Calculated properties

manganese(II) tungstate (F-43m); GGA-PBE; magnetic moment per atom: 0.0 Bohr magnetons per atom
Cd4NaAs3 (R-3m); GGA-PBE; E_form: -0.2 eV per atom
ordered In0.25Al0.5Ga0.25As0.75Sb0.25 (P1); r²SCAN; harmonic average of the effective mass of holes over crystal directions: 0.166 m0
KNaB2O4 (R-3); r²SCAN; maximum zone-center phonon frequency without the nonanalytic correction: 1571 1/cm; position of the strongest IR band: 1446 1/cm; ratio of strongest-line to total infrared intensity (I_max/I_tot): 42 %; band strength A of the most intense infrared absorption: 1989 km/mol per formula unit; volume-normalised total infrared band strength: 46.78 km/mol per Å³
tetragonal lithium manganese(III) oxide; r²SCAN; ρ: 4.25 g/cm^3; formation energy with respect to competing phases: 17 meV per atom; atomization energy per atom: 4.81 eV per atom [measured: LiMnO2 (orthorhombic, Pmmn): density 4.2 g/cm³]
half-Heusler MgCuBi (F-43m); GGA-PBEsol (remark: without LO-TO splitting); highest phonon wavenumber at q = 0 (without LO–TO splitting): 195 1/cm
PtPd2H2 (Cc); r²SCAN; E_form: -0.1 eV per atom
LuYO3 (P3m1); HSE06@PBE; calculated band gap: 6.1 eV
V7S8 (P-3m1); GGA-PBE; cell volume per atom: 15 Å³/atom
HfNbSi2 (P4/mmm); GGA-PBEsol; lowest q = 0 optical phonon frequency ν_opt (minus sign if imaginary): 80.65 1/cm; ρ_ab (phonon-limited, 300 K): 62.55 μΩ·cm; c-axis resistivity due to electron-phonon scattering at room temperature: 46.60 μΩ·cm; electron-phonon coupling constant λ: 0.984; mean free path of electrons at room temperature: 2.370 nm
AuIn2 (Fm-3m); GGA-PBEsol; ρ(300 K): 8 μΩ·cm [measured: resistivity 6.3 μΩ cm (273 K)]
ordered InTe0.5Se0.5, atomically thin sheet, 180°-twisted bilayer, Se-on-Te stacking; PBE+D3(BJ); binding energy per unit area between the two layers: 0.185 J/m²
CsAg (Fm-3m); GGA-PBE; E_form: 0.1 eV per atom
(H3O)Na3(SO4)2·H2O (P1); r²SCAN; cell volume per atom: 13 Å³/atom
Be2W3 (P4/mbm); r²SCAN; E_form: -0.2 eV per atom
MnPb2F6 (C2/m); r²SCAN+U; ρ: 7.20 g/cm^3; formation energy with respect to competing phases: 36 meV per atom [measured: MnPb2F6 (tetragonal, P42/nbc): density 7.1 g/cm³ (powder, pycnometry)]